Simulation summary

Formula, Space group, System, Theory, Calculated bandgap [eV]
C16H14IN5, "P21, no. 4", -, HSE06 hybrid DFT, 4.63
SrP3, "C2/m, no. 12", at 1 GPa, sX-LDA, 0.00
Sr6IrO, "P-31m, no. 162", on the lattice of Ba6IrO, HSE06 hybrid DFT, 0.00
Li4AgCl5, "R3m, no. 160", -2% uniaxial strain along [1-100], HSE06 hybrid DFT, 4.21